Computed values

1. FeCrTeO6 [P42nm, No. 102]: Boltzmann equation in the hybrid HSE06 (remark: without scattering by spins) ratio of the best direction's lattice thermal conductivity to the worst's at 300 K by the Boltzmann equation in HSE06 1.13, lattice thermal conductivity in its worst direction at 300 K by the Boltzmann equation in HSE06 23.48 W/(m K), mean lattice thermal conductivity in HSE06 at 300 K 24.5 W/(m K)